Calculated properties

Formula & Symmetry & Case & Functional & Remark & Result \\
\hline
La$_{2}$Co$_{2}$GeSi & P4mm & - & DFT (PBEsol) & - & elastic constant C$_{13}$ 42.85 GPa; elastic constant C$_{33}$ 67.94 GPa; elastic constant C$_{44}$ 23.05 GPa; largest single-site spin moment (m$_{max}$) 0.364 μB; Poisson's ratio (Hill) 0.277; v$_{L}$ (polycrystal) 3.875 km/s \\
Nb2MoPd & P4/mmm & - & DFT (PBEsol) & - & elastic constant C$_{13}$ 169.6 GPa; elastic constant C$_{33}$ 269.6 GPa; elastic constant C$_{44}$ 65.46 GPa; Poisson's ratio (Hill) 0.365; v$_{L}$ (polycrystal) 5.491 km/s; aggregate shear-wave velocity V$_{S}$ 2.535 km/s \\
Cs$_{4}$BeSb$_{2}$ & R-3m & - & DFT (PBEsol) & - & elastic constant C$_{13}$ 5.35 GPa; elastic constant C$_{33}$ 28.98 GPa; elastic constant C$_{44}$ 3.64 GPa; Poisson's ratio (Hill) 0.317; v$_{L}$ (polycrystal) 2.180 km/s; aggregate shear-wave velocity V$_{S}$ 1.128 km/s \\
CaMgPCl & R-3m & - & rVV10 & - & elastic constant C$_{13}$ 21.81 GPa; elastic constant C$_{33}$ 35.42 GPa; elastic constant C$_{44}$ 22.23 GPa; Poisson's ratio (Hill) 0.244; v$_{L}$ (polycrystal) 5.360 km/s; aggregate shear-wave velocity V$_{S}$ 3.117 km/s \\
Rb2GeF4Br2 & I4/mmm & - & DFT (PBEsol) & - & elastic constant C$_{13}$ 10.26 GPa; elastic constant C$_{33}$ 21.55 GPa; elastic constant C$_{44}$ 3.10 GPa; Poisson's ratio (Hill) 0.355; v$_{L}$ (polycrystal) 2.474 km/s; aggregate shear-wave velocity V$_{S}$ 1.174 km/s \\
Sr$_{2}$BiI & P4/mmm & in the unit cell of Ca$_{2}$BiI & DFT (PBEsol) & - & elastic constant C$_{13}$ 10.69 GPa; elastic constant C$_{33}$ 161.4 GPa; elastic constant C$_{44}$ 8.61 GPa; Poisson's ratio (Hill) 0.328 \\
FeIr4Cd3 & P4/mmm & - & hybrid DFT (HSE06) & - & elastic constant C$_{13}$ 168.9 GPa; elastic constant C$_{33}$ 235.0 GPa; elastic constant C$_{44}$ 115.3 GPa; largest single-site spin moment (m$_{max}$) 3.758 μB; Poisson's ratio (Hill) 0.332; v$_{L}$ (polycrystal) 4.357 km/s \\
TiZnIn2 & P4/mmm & - & WC & - & elastic constant C$_{13}$ 61.12 GPa; elastic constant C$_{33}$ 169.6 GPa; elastic constant C$_{44}$ 60.30 GPa; Poisson's ratio (Hill) 0.249; v$_{L}$ (polycrystal) 4.762 km/s; aggregate shear-wave velocity V$_{S}$ 2.752 km/s \\
PdNiSi2 & P4/mmm & - & DFT (PBEsol) & doubtful: it relaxed to a cell whose proportions differ from the given one's by over 8% & elastic constant C$_{13}$ 183.8 GPa; elastic constant C$_{33}$ 189.9 GPa; elastic constant C$_{44}$ 34.31 GPa; isotropically averaged Drude plasma energy 6.602 eV; free-carrier plasma energy in the ab plane 6.543 eV; Drude plasma energy ħω_p along the c axis 6.717 eV \\
Na3ClF2 & P-3m1 & - & SOGGA11 & - & elastic constant C$_{13}$ 14.07 GPa; elastic constant C$_{33}$ 57.86 GPa; elastic constant C$_{44}$ 16.69 GPa; Poisson's ratio (Hill) 0.260; v$_{L}$ (polycrystal) 4.827 km/s; aggregate shear-wave velocity V$_{S}$ 2.748 km/s \\
Fr2MgH4 & I4/mmm & - & SOGGA & - & elastic constant C$_{13}$ 6.49 GPa; elastic constant C$_{33}$ 31.90 GPa; elastic constant C$_{44}$ 9.91 GPa; Poisson's ratio (Hill) 0.175; v$_{L}$ (polycrystal) 2.514 km/s; aggregate shear-wave velocity V$_{S}$ 1.578 km/s \\
MnFeF$_{6}$ & R-3 & in the unit cell of MnNiF$_{6}$ & DFT (PBEsol) & - & elastic constant C$_{13}$ 36.26 GPa; elastic constant C$_{33}$ 112.5 GPa; elastic constant C$_{44}$ 61.45 GPa; largest single-site spin moment (m$_{max}$) 3.635 μB; Poisson's ratio (Hill) 0.107; v$_{L}$ (polycrystal) 4.620 km/s \\
Cs$_{2}$CaI$_{4}$ & I4/mmm & - & DFT (PBEsol) & - & elastic constant C$_{13}$ 6.11 GPa; elastic constant C$_{33}$ 25.01 GPa; elastic constant C$_{44}$ 2.53 GPa; Poisson's ratio (Hill) 0.321; v$_{L}$ (polycrystal) 2.223 km/s; aggregate shear-wave velocity V$_{S}$ 1.141 km/s \\
Nb2CSb & R-3m & - & DFT (PBEsol) & - & elastic constant C$_{13}$ 144.8 GPa; elastic constant C$_{33}$ 259.4 GPa; elastic constant C$_{44}$ 38.73 GPa; Poisson's ratio (Hill) 0.369; v$_{L}$ (polycrystal) 5.410 km/s; aggregate shear-wave velocity V$_{S}$ 2.464 km/s \\
FrLuSe2 & R-3m & - & DFT (PBEsol) & - & elastic constant C$_{13}$ 23.81 GPa; elastic constant C$_{33}$ 85.56 GPa; elastic constant C$_{44}$ 25.65 GPa; Poisson's ratio (Hill) 0.245; v$_{L}$ (polycrystal) 3.117 km/s; aggregate shear-wave velocity V$_{S}$ 1.812 km/s \\
Mn2Ir3Ge & P63/mmc & - & DFT (PBEsol) & not the ground state & elastic constant C$_{13}$ 134.7 GPa; elastic constant C$_{33}$ 352.4 GPa; elastic constant C$_{44}$ 10.58 GPa; largest single-site spin moment (m$_{max}$) 3.946 μB; Poisson's ratio (Hill) 0.411; v$_{L}$ (polycrystal) 4.325 km/s \\
SbGaO$_{2}$S & P4mm & - & DFT (LDA) & - & elastic constant C$_{13}$ 65.41 GPa; elastic constant C$_{33}$ 144.1 GPa; elastic constant C$_{44}$ 10.83 GPa; Poisson's ratio (Hill) 0.366 \\
WCu2In & P4/mmm & - & DFT (PBEsol) & - & elastic constant C$_{13}$ 143.5 GPa; elastic constant C$_{33}$ 165.4 GPa; elastic constant C$_{44}$ 94.72 GPa; isotropically averaged Drude plasma energy 5.395 eV; free-carrier plasma energy in the ab plane 5.590 eV; Drude plasma energy ħω_p along the c axis 4.982 eV \\
Sn$_{2}$PtS$_{6}$ & P-3m1 & - & rVV10 & - & elastic constant C$_{13}$ 21.10 GPa; elastic constant C$_{33}$ 32.88 GPa; elastic constant C$_{44}$ 12.09 GPa; Poisson's ratio (Hill) 0.259 \\
SrCrFeP2 & I-4m2 & - & DFT (PBEsol) & - & elastic constant C$_{13}$ 69.96 GPa; elastic constant C$_{33}$ 85.85 GPa; elastic constant C$_{44}$ 53.55 GPa; largest single-site spin moment (m$_{max}$) 1.503 μB; Poisson's ratio (Hill) 0.274; v$_{L}$ (polycrystal) 5.365 km/s \\
Y$_{2}$SSe$_{2}$ & R3m & - & vdW-DF2 & - & elastic constant C$_{13}$ 10.91 GPa; elastic constant C$_{33}$ 31.53 GPa; elastic constant C$_{44}$ 5.37 GPa; Poisson's ratio (Hill) 0.291 \\